compound	space group	functional	result
CsRb3P2F10	Pmm2	HSE06	cell volume V 325.6 Å³; number of formula units Z 1
MgSnN2 (magnesium tin nitride)	Ima2	PBE	cell volume V (Z = 4) 277.9 Å³; volume per atom 17.37 Å³
YAg2	I4/mmm	optB86b-vdW	cell volume V (6 atoms) 125.9 Å³
BeK2SiO4	I-4	r²SCAN	cell volume V (16 atoms) 199.7 Å³; volume per atom 12.48 Å³
ordered Ga0.4Al0.6As	C2	LDA	cell volume V 445.6 Å³; number of atoms in the cell 20
CdTa2O6 (cadmium metatantalate)	P42/mnm	r²SCAN	cell volume V 224.8 Å³; number of atoms in the cell 18
Pd2Sn3	P63/mmc	r²SCAN	cell volume V 215.0 Å³; number of atoms in the cell 10; volume per atom 21.50 Å³
B33 NiHf	Cmcm	PBE	cell volume V 130.2 Å³; number of atoms in the cell 8